Computed values

RuOsP4 (P2/m) by r²SCAN => mean atoms-in-molecules (AIM) basin volume for Ru 14.2 Å^3, mean atoms-in-molecules (AIM) basin volume for Os 15.4 Å^3, mean atoms-in-molecules (AIM) basin volume for P 14.6 Å^3
orthorhombic MnRh5 (Amm2, No. 38) by r²SCAN => Mn 3d orbital occupancy per atom 5.5, occupied Mn 3d band centre relative to EF -2.98 eV, Rh 4d orbital occupancy per atom 8.2, occupied Rh 4d band centre relative to EF -3.08 eV
tetragonal Fe2Ge3 (P-4c2, No. 116) by GGA-PBEsol => average volume per atom 13.2 Å³/atom
K2SrMgBi2 (P-4m2) by AM05 => formation energy from the elements -0.53 eV atom⁻¹
orthorhombic SrCaAgSi3 (Fmmm, No. 69) by r²SCAN => EFG Vzz (Sr) -0.44 ×10²¹ V/m², strontium electric field gradient (EFG) asymmetry parameter 0.40, magnitude of e²qQ/h at the Sr site 3.28 MHz, highest Sr NQR frequency 0.539 MHz, EFG Vzz (Ca) -0.16 ×10²¹ V/m², calcium electric field gradient (EFG) asymmetry parameter 0.71
Ga3Bi5 (R3m) by r2SCAN+rVV10 => formation energy from the elements 0.06 eV atom⁻¹
monoclinic Sb2O5 (antimony pentoxide) (C2/c, No. 15), at 600 K by r²SCAN => single-grain lattice thermal conductivity κl (a axis, 100 nm grain) 4.5 W/m·K, b-axis lattice thermal conductivity of a single 100 nm grain 5.6 W/m·K, grain-interior phonon thermal conductivity parallel to c at 100 nm grain size 6.6 W/m·K
cubic CaTl3 (Pm-3m, No. 221) by r²SCAN => interband ε2 at 3 eV 3.1, interband ε2 at 5 eV 5.5